Computed values

Crystal & Space group & Method & Remark & Bulk over shear modulus & Longitudinal sound speed [km/s] & Transverse sound speed [km/s] & Mean sound speed [km/s] & Debye temperature [K] & Minimum lattice thermal conductivity [W/(m K)] \\
\hline
TiTaMoRh & F-43m & r²SCAN & metallic, and in good metals electrons carry most of the heat & 2.18 & 5.68 & 3.03 & 3.39 & 403 & 1.0 \\
Ca6 Ga1 Mg1 & I4/mmm & r²SCAN & metallic, and in good metals electrons carry most of the heat & 1.50 & 4.67 & 2.77 & 3.07 & 280 & 0.53 \\
Ga1 Ir2 La1 Sn1 & P4/nmm & r²SCAN & metallic, and in good metals electrons carry most of the heat & 4.70 & 3.94 & 1.60 & 1.81 & 197 & 0.53 \\
ThV2O7·2H2O & P-1 & r²SCAN & - & 2.08 & 4.64 & 2.51 & 2.80 & 366 & 1.0 \\